Simulation summary

When In3AlP3Sb (Pmm2) is calculated with PBEsol, the unit cell volume (8 atoms) is 208.3 Å³.
We ran LDA on GaAlS3 (R32) and found that its volume of the conventional unit cell (hexagonal axes, Z = 6) is 516.8 Å³.
We ran PBEsol on Bi3CuGeSe7 (P63) and found that its unit cell volume (24 atoms) is 595.1 Å³.
When Ba5Al4Ge2O7 (P-31c) is calculated with r2SCAN, the unit cell volume (Z = 2) is 779.8 Å³.
We ran r2SCAN on Ni14GaSb (P4/mmm) and found that its volume of the conventional unit cell (16 atoms) is 179.4 Å³ and its volume per atom is 11.21 Å³.
We ran PET-OMat-S (machine-learned potential) on zircon-type YbVO4 and found that its volume of the unit cell (24 atoms) is 316.6 Å³.
We ran HSE06 on TlCuHfSe3 (Cmcm) and found that its unit-cell volume is 579.8 Å³ and its number of atoms in the cell is 24.
When CrFeIr2 (Pmm2) is calculated with PBEsol, the unit cell volume (Z = 1) is 49.34 Å³ and the volume per atom is 12.34 Å³.
When beta-AuSe (C2/m) is calculated with r2SCAN+D3(BJ), the unit-cell volume is 188.3 Å³, the number of formula units Z is 4 and the volume per atom is 23.54 Å³.
We ran PET-OMat-S (machine-learned potential) on MnFe2Ni (I4/mmm) and found that its unit-cell volume (8 atoms) is 90.60 Å³.
When LiCaInF6 (P-31c) is calculated with LDA+U, the conventional cell volume (18 atoms) is 226.5 Å³.
We ran MS1 on SrNiSi2 (R-3m) and found that its cell volume (hexagonal axes) is 229.1 Å³ and its number of formula units Z is 3.
We ran HSE06+D3 on C5H6N2O5 (P-1) and found that its unit cell volume is 329.2 Å³ and its number of atoms in the cell is 36.
When HfPdSi (Pnma) is calculated with PBE, the volume of the unit cell is 195.1 Å³ and the number of formula units Z is 4.
We ran PET-OMAD-S (machine-learned potential) on Pb3Si6C (Imm2) and found that its unit-cell volume (20 atoms) is 454.1 Å³.
When W2Mo8AlNi (P-1) is calculated with EAM (force field), the volume of the conventional unit cell is 187.0 Å³ and the number of formula units Z is 1.
We ran PET-OMat-S (machine-learned potential) on VTaNbC3 (P3m1) and found that its unit cell volume is 63.54 Å³ and its number of formula units Z is 1.
When D024 HfPd3 (P63/mmc) is calculated with optPBE-vdW, the cell volume (16 atoms) is 259.8 Å³.
When BeAl2SiN4 (I-4) is calculated with r2SCAN, the volume of the conventional unit cell (16 atoms) is 149.8 Å³.
We ran HSE06 on Ca3Ga3NbSi2O14 (P321) and found that its volume of the unit cell (Z = 1) is 284.3 Å³.
We ran r2SCAN on Tl2SbBi (Ima2) and found that its unit cell volume (Z = 8) is 1259 Å³ and its volume per atom is 39.34 Å³.
When Pt3CdGa2 (P6/mmm) is calculated with r2SCAN, the volume of the unit cell is 108.8 Å³, the number of formula units Z is 1 and the volume per atom is 18.14 Å³.
We ran HSE06 on ZrTiRu2Rh2Al2 (I-42d) and found that its unit cell volume is 461.8 Å³ and its number of formula units Z is 4.
We ran r2SCAN on In5As2Sb3 (R-3m) and found that its cell volume (hexagonal axes) is 783.9 Å³ and its number of atoms in the cell is 30.